Calculations on CsSrMnCl6 (No. 5) with r2SCAN+U+rVV10 shifted to the HSE06 gap yield a theoretical onset–gap separation (E_onset − E_gap) of 0.05 eV, a photon energy at which the direct absorption coefficient reaches 10 μm⁻¹ of 2.74 eV, an optical absorption coefficient for vertical transitions at a wavelength of 589 nm of 1.4 per μm and an ideal solar cell efficiency η (thickness L = 0.5 μm, direct absorption) of 10.4 %.